tetragonal Ti2Mo2AgCu3 in P4mm by SG4 -> conventional cell volume (Z = 1) 114.6 Å³
monoclinic In2BNP2 in Cm by r2SCAN meta-GGA -> conventional cell volume (Z = 2) 205.2 Å³
Ru2CuNi in Pmmm by DFT (PBEsol) -> conventional cell volume 48.85 Å³, number of atoms in the cell 4, volume per atom 12.21 Å³
rhombohedral ZnGePAs in R3m by DFT-LDA -> conventional cell volume (hexagonal axes) 246.9 Å³, number of formula units Z 3
tetragonal PbBi2O4 in P-4 by optB86b-vdW -> conventional cell volume 1022 Å³, number of formula units Z 8
orthorhombic PtAgNi2Al4 in Amm2 by MACE-MPA-0 (machine-learned potential) -> conventional cell volume (Z = 2) 220.1 Å³
MnFeCo3Ni3 in Pmmm by DFT (PBE) (remark: doubtful) -> conventional cell volume (8 atoms) 89.37 Å³
NaCeMnS3 in Pnma by r2SCAN meta-GGA -> conventional cell volume 548.4 Å³, number of formula units Z 4
C10O10Re2 in C2/c by r²SCAN+rVV10 -> conventional cell volume (Z = 4) 1355 Å³
tetragonal ordered W0.25Mo0.75Si2 in P4/mmm by r2SCAN meta-GGA -> conventional cell volume (12 atoms) 160.4 Å³, volume per atom 13.37 Å³
Ni4GaAl3 in P6/mmm by r2SCAN meta-GGA -> conventional cell volume 331.0 Å³, number of formula units Z 3
orthorhombic MgBe2H6 in F222 by r2SCAN meta-GGA -> conventional cell volume (36 atoms) 432.4 Å³, volume per atom 12.01 Å³
Bi4SnSiO10 in Cm by r2SCAN meta-GGA -> conventional cell volume 481.9 Å³, number of formula units Z 2
InGaAl4P4As2 in C2 by PET-OMAD-S (machine-learned potential) -> conventional cell volume 526.6 Å³, number of atoms in the cell 24
2H-WSSe in P63mc by GFN1-xTB (tight binding) -> conventional cell volume (Z = 2) 106.6 Å³, volume per atom 17.76 Å³
monoclinic Ca4Cd2AsPSb2 in Cm by SCAN+rVV10 -> conventional cell volume 540.1 Å³, number of atoms in the cell 20